DFT results

Formula  Symmetry  System  Theory  Result
Y2ScGa6  #191  element: Sc  PBEsol, harmonic  top-to-bottom frequency ratio of the lowest-lying gap in the PBEsol phonon spectrum (1 when there is no gap) 1.06; E_ZPE from PBEsol phonons 27.6 meV atom⁻¹; harmonic lattice entropy at 298 K from PBEsol phonons 335.7 J/(mol K); harmonic Cv(298 K) from PBEsol 213.3 J/(mol K); average Sc vibrational frequency (PBEsol) 150 1/cm
Na5AgTe3  #119  element: Ag  PBEsol, harmonic  top-to-bottom frequency ratio of the lowest-lying gap in the PBEsol phonon spectrum (1 when there is no gap) 1.09; E_ZPE from PBEsol phonons 21.3 meV atom⁻¹; harmonic lattice entropy at 298 K from PBEsol phonons 391.5 J/(mol K); harmonic Cv(298 K) from PBEsol 217.8 J/(mol K); average Ag vibrational frequency (PBEsol) 49 1/cm; single-axis r.m.s. vibration amplitude of silver at 298 K calculated with the PBEsol functional 0.189 Å
Li2CuSi2  #141  -  PBEsol, harmonic  top-to-bottom frequency ratio of the lowest-lying gap in the PBEsol phonon spectrum (1 when there is no gap) 1.06; E_ZPE from PBEsol phonons 53.7 meV atom⁻¹; harmonic lattice entropy at 298 K from PBEsol phonons 106.5 J/(mol K)
Hg3Te2I2  #5  -  PBEsol, harmonic  top-to-bottom frequency ratio of the lowest-lying gap in the PBEsol phonon spectrum (1 when there is no gap) 1.1; E_ZPE from PBEsol phonons 13.6 meV atom⁻¹; harmonic lattice entropy at 298 K from PBEsol phonons 407.4 J/(mol K)